{"compound": "SrPt3Ge", "space_group": "I4mm", "method": "DFT-r2SCAN", "unscreened Drude plasma frequency ħω_p [eV]": 2.84, "first (lowest) plasmon energy [eV]": 13.61, "−Re(ε)/Im(ε) at a wavelength of 633 nm": 0.10, "absorptance averaged over the solar spectrum in the opaque limit [%]": 41, "fraction of daylight transmitted by a 10-nm-thick film [%]": 23, "width of the photon-energy range with hyperbolic dispersion [eV]": 0.00}
{"compound": "BaPd2Si2", "space_group": "No. 15", "method": "DFT-r2SCAN", "unscreened Drude plasma frequency ħω_p [eV]": 2.84, "minimum unscreened plasma energy over polarizations [eV]": 2.60, "first (lowest) plasmon energy [eV]": 12.29, "absorptance averaged over the solar spectrum in the opaque limit [%]": 49, "fraction of daylight transmitted by a 10-nm-thick film [%]": 33, "width of the photon-energy range with hyperbolic dispersion [eV]": 0.00}
{"compound": "Zr3Pd2In3", "space_group": "No. 189", "method": "DFT-r2SCAN", "unscreened Drude plasma frequency ħω_p [eV]": 2.85, "minimum unscreened plasma energy over polarizations [eV]": 2.12, "first (lowest) plasmon energy [eV]": 13.40, "−Re(ε)/Im(ε) at a wavelength of 633 nm": 0.00, "absorptance averaged over the solar spectrum in the opaque limit [%]": 43, "fraction of daylight transmitted by a 10-nm-thick film [%]": 22}
{"compound": "Tm2Ni2Al", "space_group": "No. 71", "method": "DFT-r2SCAN", "unscreened Drude plasma frequency ħω_p [eV]": 4.19, "minimum unscreened plasma energy over polarizations [eV]": 2.80, "first (lowest) plasmon energy [eV]": 14.83, "−Re(ε)/Im(ε) at a wavelength of 633 nm": 0.15, "absorptance averaged over the solar spectrum in the opaque limit [%]": 39, "fraction of daylight transmitted by a 10-nm-thick film [%]": 27}